Computed values

| compound | symmetry | system | functional | remark | result |
|---|---|---|---|---|---|
| MgHf2Pd2 | No. 127 | - | r2SCAN | - | mean Bader effective charge QB of Mg 1.44 e; mean Bader effective charge QB of Hf 1.43 e; mean Bader effective charge QB of Pd -2.15 e |
| germanium-III | - | - | PBEsol | - | frequency of the lowest Γ-point optical mode (negative values denote imaginary frequencies) 49.15 1/cm |
| zirconium tin carbide MAX phase | - | - | r2SCAN | - | r2SCAN superconducting coherence length in the clean limit 5236 nm; clean-limit London penetration depth (r2SCAN) 47 nm; twice the first moment of the Eliashberg function α²F(ω) in r2SCAN 325 meV²; ω_log (r2SCAN) 19.8 meV |
| Ba2Ag4Zn3Ga | No. 115 | - | r2SCAN | - | 5d-projected local density of states at the Fermi level per eV per barium atom 0.71; 4d-projected local density of states at the Fermi level per eV per silver atom 0.037; 3d-projected local density of states at the Fermi level per eV per zinc atom 0.005; 4s-projected local density of states at the Fermi level per eV per gallium atom 0.037; 4p-projected local density of states at the Fermi level per eV per gallium atom 0.95 |
| Rb2NaAsO4 | No. 11 | - | r2SCAN | - | me* (DOS) 0.44 m_e; effective conduction band density of states (300 K) 7.3e+18 cm^-3; energy separation to the next conduction band 1.75 eV; hole effective mass mp* 5.1 m_e; m*_DOS,h 8.3 m_e; Nv at 300 K 6e+20 cm^-3 |
| Ra2CoNi4Si4 | No. 12 | - | r2SCAN | - | density ρ 6.83 g/cc; decomposition energy ΔEd (compound minus competing phases) 29 meV per atom; atomization energy per atom 4.52 eV per atom; D(EF) 0.39 per eV per atom |
| LaFe4Al8 | I4/mmm | - | r2SCAN | - | occupation n_5d per La atom 2.7; mean energy of the filled lanthanum 5d states measured from the Fermi level -2.58 eV; occupation n_4f per La atom 0.2; mean energy of the filled lanthanum 4f states measured from the Fermi level -1.63 eV; occupation n_3d per Fe atom 6.8; mean energy of the filled iron 3d states measured from the Fermi level -2.30 eV |
| LiCu2VO4 | No. 121 | temperature: 300 | Boltzmann equation in r2SCAN+U | - | average frequency-normalised phonon broadening at 300 K from r2SCAN+U Boltzmann transport calculations 10.55 % |
| TiVMoCo | F-43m | - | r2SCAN | - | avg. Bader vol. (Ti) 9.6 Å³; avg. Bader vol. (V) 10.8 Å³; avg. Bader vol. (Mo) 18.6 Å³; avg. Bader vol. (Co) 15.3 Å³ |
| Cu6ZrO8 | Fm-3m | - | r2SCAN | - | net magnetization 0.00 μB per atom |
| ordered W0.5Mo0.5 | No. 129 | - | r2SCAN | - | reflectance at 450 nm 55 %; reflectance at 550 nm 56 %; reflectance at 633 nm 59 %; reflectance at 650 nm 59 % |
| Ba8AuP5 | I-4 | - | r2SCAN+rVV10 | - | modulus of rigidity 20.1 GPa; E-modulus 50.5 GPa; Poisson ratio 0.26; density ρ 5.19 g/cc; B 34.8 GPa; universal elastic anisotropy (AU) 0.44 |
| orthorhombic BaPd(010)/trigonal CaMg2Bi2(10-11) interface | - | - | r2SCAN+rVV10 with HSE06 band edges | this method failed a lab check: a barrier's change between two metals on one substrate | Schottky barrier height for electrons 0.49 eV |
| Be2TeSe | I-42d | (110) surface | r2SCAN+D3 | - | surface IE (semilocal DFT) 5.72 eV; surface semilocal EA 3.13 eV |
| Rh2In2Ga | No. 71 | - | r2SCAN | - | small-sphere absorption in water over the 400–700 nm range 21 μm²/μm³; small-sphere absorption in water over the 700–1350 nm range 7.4 μm²/μm³ |
| RuNi3Si4 | No. 146 | neutral Si-site vacancy (next to 6 Ni, 1 Ru and 6 Si), 32-atom cell, from the pure elements | PET-OMat-S (machine-learned potential) | - | formation energy 0.20 eV |
| scheelite-type potassium periodate | - | O-site vacancy | r2SCAN with HSE06 band edges | further charges may be stable | ZPL of the conduction-band-to-defect transition (initial charge state +1) 3.20 eV; dFC (electron capture, initial charge state +1) 0.69 eV; avg. phonon energy (e⁻ capture at q = +1) 45 meV; lower bound on the Huang–Rhys factor S for electron capture in charge state +1 15.3; classical barrier for nonradiative electron capture in the +1 charge state 2.31 eV; PL band maximum ħω_max for radiative capture of a CBM electron in charge state +1 2.52 eV |
| BeZn3S2Se2 | No. 38 | - | PET-OMat-S+D3(BJ) (machine-learned potential) | - | formation energy from the elements -0.78 eV per atom |
| CaLaIrNi | No. 38 | - | PBEsol | - | formation energy from the elements -0.37 eV per atom |
| BeP2N4 | Fd-3m | - | HSE06 | - | theoretical VBM–CBM gap 5.14 eV |
| YAgGe2S6 | C2/c | - | r2SCAN shifted to the HSE06 gap | - | theoretical E_onset − Eg 0.17 eV; photon energy at which the direct absorption coefficient reaches 10 μm⁻¹ 2.98 eV; α_direct at λ = 589 nm 0.00 per μm; ideal solar conversion efficiency of a 0.5 micron thick PV cell without phonon-assisted absorption 8.6 % |
| tungsten digermanide | No. 62 | - | G0W0 from HSE06 with spin-orbit coupling | - | E_inv (G0W0, negative for inverted bands) -1.18 eV; G₀W₀ margin of the topological class 0.31 eV |
| La6Co2Ni | No. 162 | - | PBEsol | - | theoretical VBM–CBM gap 0.00 eV |
| Cs3Cd2Br3Cl4 | No. 71 | - | r2SCAN+rVV10 | - | mean Bader effective charge QB of Cs 0.87 e; mean Bader effective charge QB of Cd 1.17 e; mean Bader effective charge QB of Br -0.66 e; mean Bader effective charge QB of Cl -0.74 e |